First-principles data

At the r2SCAN level, tetragonal Al3 Co1 Cu3 Pt1 [P4mm, No. 99] (on the lattice of CoPtNi3Al3) shows an isotropic aggregate V_S of 2.912 km s⁻¹ and an elastic-constant Debye temperature T_D of 426.7 K.